Computed values

GGA-PBEsol predicts that Rb2MgIBr3 (Immm, no. 71) has a conventional cell volume of 513.7 Å³ and a number of formula units Z of 2.

SevenNet-0 (machine-learned potential) gives Li2CdSiTe4 (P1) a conventional cell volume of 487.1 Å³, a number of formula units Z of 2 and a volume per atom of 30.44 Å³.

HSE predicts that Pb2Cl3F (Cmmm, no. 65) has a conventional cell volume of 679.7 Å³, a number of formula units Z of 4 and a volume per atom of 28.32 Å³.

GGA-PBEsol predicts that ordered Ge0.125Si0.875 (Cm, no. 8) has a conventional cell volume of 326.7 Å³ and a number of atoms in the cell of 16.

HISS gives W5Pt (Cmmm) a conventional cell volume of 187.5 Å³ and a number of formula units Z of 2.

GGA-PBE predicts that the chromium vanadium fluoride CrVF5 (C2/c, no. 15) has a conventional cell volume of 356.7 Å³ and a number of formula units Z of 4.

HSE gives the gadolinium palladium silicide GdPd2Si2 (I4/mmm, no. 139) a conventional cell volume of 171.8 Å³, a number of formula units Z of 2 and a volume per atom of 17.18 Å³.

GGA-PBE predicts that silicon carbide (SiC) (P-6m2, no. 187) has a conventional cell volume (2 atoms) of 18.26 Å³.

HSE06+D3(BJ) predicts that C6H4ClNO (P21) (remark: doubtful: the cell isn't fully relaxed) has a conventional cell volume of 316.7 Å³ and a number of atoms in the cell of 26.

r2SCAN+rVV10 predicts that CsNaTa2O6 (Amm2) has a conventional cell volume of 262.8 Å³ and a number of atoms in the cell of 20.

WC predicts that YGeSi (Cmcm, no. 63) has a conventional cell volume (Z = 4) of 243.3 Å³.

r²SCAN gives ordered Ba0.5Sr0.5HfO3 (Imm2, no. 44) a conventional cell volume (20 atoms) of 283.0 Å³ and a volume per atom of 14.15 Å³.